formula, symmetry, theory, shear elastic modulus [GPa], E [GPa]
Y2Be2O5, #15, r²SCAN, 97, 243
YBe2Si2, #139, r²SCAN, 21.5, 60